| compound | space group | case | functional | remark | cleaving energy [J m-2] |
|---|---|---|---|---|---|
| BSe | P-3m1 | sheet, 1 layer | PET-MAD-S 1.6+D3(BJ) (machine-learned potential) | - | 0.35 |
| Ti2ZrMoTe8 | P2/m | sheet, 2 layers | r2SCAN+rVV10 | not the ground state | 0.38 |
| AsSe2 | C2/m, no. 12 | 2D slab, 5-layer stack | r2SCAN+D3(BJ) | - | 0.37 |
| InAlS3 | Cmc21, no. 36 | 2D slab, 3-layer stack | rVV10 | - | 0.35 |
| PtSe2Br2 | C2/m, no. 12 | 2D slab, 2-layer stack | rVV10 | - | 0.39 |
| NbV3Te8 | R-3m, no. 166 | 2D slab, 1L nanosheet | rVV10 | - | 0.44 |
| PoHgSe2 | C2/m | sheet, 2 layers | r2SCAN+D3(BJ) | - | 0.51 |
| InSbTe2 | P21/m, no. 11 | 2D slab, 1L nanosheet | rVV10 | - | 0.52 |